Simulation summary

| compound | symmetry | theory | result |
|---|---|---|---|
| Ga2Al6P6BiSb | Cm | SevenNet-l3i5 (machine-learned potential) | conventional cell volume (Z = 2) 739.4 Å³ |
| V6PdPtGe4 | Pm | DFT-PBEsol | conventional cell volume 165.7 Å³; number of atoms in the cell 12 |
| Sm2SF4 | R-3m | DFT-PBE | conventional cell volume (hexagonal axes) 313.7 Å³; number of formula units Z 3 |
| Cu2MoTi3 | P4/mmm | DFT-HSE06 | conventional cell volume 89.66 Å³; number of atoms in the cell 6; volume per atom 14.94 Å³ |
| stishovite (SiO2) | P42/mnm | DFT-r2SCAN | conventional cell volume 46.74 Å³; number of atoms in the cell 6 |
| Mn4LiNaO8 | Pmmn | PBE+U | conventional cell volume 337.7 Å³; number of atoms in the cell 28 |
| VNICl3 | P-1 | HSE06+D3(BJ) | conventional cell volume (12 atoms) 301.8 Å³ |
| Se | C2/m | PBEsol+D3(BJ) | conventional cell volume (6 atoms) 126.0 Å³ |